Sn(NH3)2F4 (P21/c) by r²SCAN+rVV10 → hole effective mass along the b axis 2.3 m_0, effective hole mass along a direction 4° from the a axis 10 m_0, hole effective mass at 4 degrees from the direction perpendicular to the ab plane 27 m_0
matlockite-type SrBrF (P4/nmm) by DFT-r2SCAN → in-plane (ab) hole effective mass 3.9 m_0, mh* (∥ c) 12 m_0
C16H14N2O4 (P-1) by r²SCAN+rVV10 → effective mass of holes in the [1−11] direction 3.1 m_0, effective mass of holes at an angle of 15° to [111] 5.3 m_0
KLi2NpI6 (R3) by r²SCAN+rVV10 → in-plane (ab) hole effective mass 38 m_0, mh* (∥ c) 7.9 m_0
Zr3O3N2 (Cmc21) by DFT-r2SCAN → mh* (∥ c) 1.1 m_0, hole effective mass along the b axis 3.1 m_0, hole effective mass along a 12 m_0
C8H16 (P21/c) by r²SCAN+rVV10 → effective mass of holes at an angle of 4° to [10−1] 1.8 m_0, hole effective mass at 28° from the normal to the bc plane 2.7 m_0, hole effective mass along the b axis 3.6 m_0
YCl2 (R3m) by r²SCAN+rVV10 → in-plane (ab) hole effective mass 0.52 m_0, mh* (∥ c) 1.0 m_0
FrCmTe4 (P4/nbm) by r²SCAN+rVV10 → in-plane (ab) hole effective mass 0.37 m_0